Pb6Se5 (space group C2/m), hole transport | r2SCAN + spin-orbit coupling (remark: The undoped crystal's own electrons and holes change the coefficient by 10 μV/K or more up to 10²⁰ per cm³ at 300 K, up to 10²¹ at 600 K and up to 10²¹ at 900 K, and the second set's often at heavier doping and lower temperature too. Those values, of which some even have their sign reversed, hang on the overlap, and on giving electrons and holes the same relaxation time. r2SCAN can close a real gap. HSE06 gives these bands no gap) | maximum PF/τ at 300 K 5.3 ×10¹⁰ W/(m K² s) | maximum PF/τ at 600 K 9.9 ×10¹⁰ W/(m K² s) | maximum PF/τ at 900 K 7.0 ×10¹⁰ W/(m K² s)
CaS3O10 (space group P21/c), hole transport | r2SCAN + spin-orbit coupling (remark: The holes are so heavy that they may hop rather than move in bands, which the calculation assumes) | maximum PF/τ at 300 K 3.3 ×10¹⁰ W/(m K² s) | maximum PF/τ at 600 K 3.1 ×10¹⁰ W/(m K² s) | maximum PF/τ at 900 K 3.0 ×10¹⁰ W/(m K² s)
CuAu-I ordered GaInAs2 (space group P-4m2), hole transport | r2SCAN + spin-orbit coupling (remark: The undoped crystal's own electrons and holes change the coefficient by 10 μV/K or more up to 10¹⁸ per cm³ at 600 K and up to 10¹⁹ at 900 K, and the second set's often at heavier doping and lower temperature too. Those values, of which some even have their sign reversed, hang on the gap, and on giving electrons and holes the same relaxation time. r2SCAN usually makes a gap too narrow. HSE06 gives these bands a gap of 0.59 eV) | maximum S²σ/τ at 300 K for abs(S) ≥ 100 μV/K 5.9 ×10¹⁰ W/(m K² s) | maximum S²σ/τ at 600 K for abs(S) ≥ 100 μV/K 25 ×10¹⁰ W/(m K² s)
CdGeAsP (space group I212121), electron transport | r2SCAN + spin-orbit coupling (remark: The undoped crystal's own electrons and holes change the coefficient by 10 μV/K or more up to 10¹⁸ per cm³ at 900 K, and the second set's often at heavier doping and lower temperature too. Those values hang on the gap, and on giving electrons and holes the same relaxation time. r2SCAN usually makes a gap too narrow. HSE06 gives these bands a gap of 1.07 eV) | maximum PF/τ at 300 K 2.1 ×10¹⁰ W/(m K² s) | maximum PF/τ at 600 K 14 ×10¹⁰ W/(m K² s) | maximum PF/τ at 900 K 37 ×10¹⁰ W/(m K² s)